Simulation summary

crystal & symmetry & functional & remark & result \\
\hline
SnCdSeTe & P63mc & DFT-LDA & - & volume of the conventional unit cell 244.9 Å³; number of atoms in the cell 8; volume per atom 30.61 Å³ \\
Ni5PtCu10 & Cmmm & EAM (force field) & - & volume of the conventional unit cell 366.6 Å³; number of atoms in the cell 32; volume per atom 11.46 Å³ \\
ZrNi₂P₂ & P3̄m1 & DFT-LDA & - & volume of the conventional unit cell 68.64 Å³; number of atoms in the cell 5 \\
H4NiPdS2O10 & P-1 & DFT (PBE) & - & volume of the conventional unit cell 200.0 Å³; number of formula units Z 1 \\
TaNbPd₂ & P4mm & vdW-DF3-opt1 & - & volume of the conventional unit cell (4 atoms) 65.14 Å³ \\
Ag₃CuS₂ & C2/m & r²SCANh & - & volume of the conventional unit cell (Z = 2) 241.0 Å³ \\
PuRh3 & R-3m & PBEsol+D3(BJ) & doubtful: a missing or small moment may come from starting with too little spin, or none & volume of the conventional unit cell (hexagonal axes, 12 atoms) 176.4 Å³; volume per atom 14.70 Å³ \\
PdPtNi2 & P4/mmm & SevenNet-0 (machine-learned potential) & - & volume of the conventional unit cell 53.45 Å³; number of formula units Z 1 \\
LaFe₂P₂ & I4/mmm & DFT (r2SCAN) & - & volume of the conventional unit cell 169.0 Å³; number of formula units Z 2 \\
CsHBr₂ & Pnma & r²SCAN+rVV10 & - & volume of the conventional unit cell (16 atoms) 493.3 Å³ \\
Mo₂WRh₅ & Amm2 & HISS+SOC & - & volume of the conventional unit cell (Z = 2) 222.6 Å³ \\
Ti2TaO6Br & Cmcm & r²SCAN+rVV10 & - & volume of the conventional unit cell 548.0 Å³; number of formula units Z 4 \\
Fe₃Ni & P4/mmm & PET-OMat-S (machine-learned potential) & - & volume of the conventional unit cell (4 atoms) 46.23 Å³ \\
Ca₄SnAs & I4mm & PBE+D3 & - & volume of the conventional unit cell (12 atoms) 353.7 Å³ \\
MgZn₃O₄ & I4/mmm & DFT (r2SCAN) & - & volume of the conventional unit cell 154.5 Å³; number of atoms in the cell 16 \\
tungsten trioxide & Cc & CHGNet 0.3.0 (machine-learned potential) & doubtful & volume of the conventional unit cell 232.1 Å³; number of atoms in the cell 16 \\